Computed values

| Compound | Space group | Case | Method | Remark | Energy of substitution [eV] |
|---|---|---|---|---|---|
| HfZrSi2 | Amm2 | Ga substituting for Si (next to 4 Hf, 2 Si and 3 Zr), 1 in 12 | SevenNet-l3i5 (machine-learned potential) | - | 0.38 |
| Mg2SiO4 | Fd-3m | In substituting for Mg, 1 in 16 | r²SCAN+rVV10 | - | 6.23 |
| monoclinic HfSnS₂Se₂ | C2/m, #12 | phosphorus incorporated on the sulfur sublattice (next to 3 Sn), 1 in 8 | mBEEF | doubtful: it includes the strain energy of another functional's geometry | 2.24 |
| tetragonal MgCu₂SnSe₄ | I4̄, #82 | bismuth incorporated on the tin sublattice, 1 in 4 | MACE-MPA-0 (machine-learned potential) | - | 0.62 |
| cubic Ti₄Co₇Ge₆ | Im3̄m, #229 | bismuth incorporated on the germanium sublattice, 1 in 12 | MACE-MPA-0 (machine-learned potential) | - | 2.05 |
| orthorhombic CsYZnTe₃ | Cmcm, #63 | arsenic incorporated on the tellurium sublattice (6-fold site), 1 in 18 | DFT (PBEsol) | - | 1.62 |
| PdAl | P213 | Hf substituting for Pd, 1 in 16 | HSE06 hybrid DFT | doubtful | 2.65 |
| tetragonal Sc₅InAl₂ | I4/mcm, #140 | titanium incorporated on the scandium sublattice (6-fold site), 1 in 20 | rev-vdW-DF2 | doubtful: it includes the strain energy of another functional's geometry | 0.55 |
| stannite CZGS | - | iridium incorporated on the copper sublattice, 1 in 8 | r²SCAN+D3(BJ)-ATM | doubtful | 2.77 |